Simulation summary

formula & symmetry & system & theory & result \\
\hline
Pt₄GaGe & P4/mmm & - & DFT (r2SCAN) & average net Bader charge per Pt atom -0.45 e; average net Bader charge per Ga atom 0.94 e; average net Bader charge per Ge atom 0.88 e \\
perovskite lanthanum scandate & - & holes in the valence band & HSE06 + spin-orbit coupling & thermopower S with 1e+18 carriers/cm³ at 600 K 793 uV/K; thermopower S with 1e+19 carriers/cm³ at 600 K 595 uV/K; thermopower S with 1e+20 carriers/cm³ at 600 K 398 uV/K; thermopower S with 1e+21 carriers/cm³ at 600 K 211 uV/K \\
orthorhombic CrB (111) with a hexagonal TaSi₂ (0001) overlayer & - & - & r2SCAN+rVV10 & separation work 4.41 J m-2; minimum interfacial distance 2.01 Å; ΔΦ (film relative to the substrate) -0.834 eV \\
Rb2UPuS4 & P2/m & - & r2SCAN+rVV10 & Drude plasma frequency 0.60 eV; Fermi velocity v_F (rms) 1.06 ×10⁵ m/s; lowest plasma frequency ω_p 0.06 eV; largest principal value of ω_p 0.92 eV \\